[VASP (PBEsol with hybrid band edges)] MoTe2 doped to 10^16.5 cm⁻³ with titanium, grown at 800 °C in 10^−4 bar of hydrogen with the anion chemical potential a fraction 1 of the way from the anion-poor to the anion-rich limit, and subsequently annealed at 600 °C: log10 of the solubility per cm³ = 19.45, supersaturation = -0.786 eV
[HSE06 defect and phase energies in mass action] GaSe, doped with 10^17.55 cm⁻³ Cd, grown at 800 °C with anion share 1: log10 of the solubility per cm³ = 16.98, supersaturation = 0.222 eV
[VASP (PBEsol)] solid solution of 15% ZnTe in MgTe, doped to 10^16.12 cm⁻³ with Ag and to 10^16 cm⁻³ with Cl (growth at 720 °C, anion share 1): log10 of the solubility per cm³ = 20.02, supersaturation = -0.158 eV
[VASP (PBEsol with hybrid band edges)] Li-doped Cu2O (10^20.7 cm⁻³) grown at 1100 °C with an anion share of 0.75: log10 of the solubility per cm³ = 21.24